Calculated properties

A dilute Cu dopant in Zr2SrCN2 [P-3m1, trigonal] was studied in r²SCAN, where its solution energy of Cu equals 2.05 eV, its solution energy of Cu at the solubility limit equals 2.20 eV, its V(cell with one Cu solute) − V(pristine cell) equals 11.6 Å^3 and its ΔH_sol(saturation) − ΔH_sol(elemental reference) equals 0.15 eV. A dilute Cu dopant in MoW2 [Cmcm, orthorhombic] was studied in r²SCAN, where its solution energy of Cu equals 1.28 eV, its solution energy of Cu at the solubility limit equals 1.28 eV, its V(cell with one Cu solute) − V(pristine cell) equals -3.1 Å^3 and its ΔH_sol(saturation) − ΔH_sol(elemental reference) equals 0.00 eV. A dilute Cu dopant in NbTaTi2HfC4N [Cm, monoclinic] was studied in r²SCAN, where its solution energy of Cu equals 2.77 eV, its solution energy of Cu at the solubility limit equals 2.77 eV, its V(cell with one Cu solute) − V(pristine cell) equals 1.3 Å^3 and its ΔH_sol(saturation) − ΔH_sol(elemental reference) equals 0.00 eV. A dilute Cu dopant in Ir2Si [Pnma, orthorhombic] was studied in r²SCAN, where its solution energy of Cu equals 0.39 eV, its solution energy of Cu at the solubility limit equals 0.39 eV, its V(cell with one Cu solute) − V(pristine cell) equals -1.4 Å^3 and its ΔH_sol(saturation) − ΔH_sol(elemental reference) equals 0.00 eV. A dilute Cu dopant in W3HfScC5 [Pmn21, orthorhombic] was studied in r²SCAN, where its solution energy of Cu equals 3.28 eV, its solution energy of Cu at the solubility limit equals 3.28 eV, its V(cell with one Cu solute) − V(pristine cell) equals 8.3 Å^3 and its ΔH_sol(saturation) − ΔH_sol(elemental reference) equals 0.00 eV.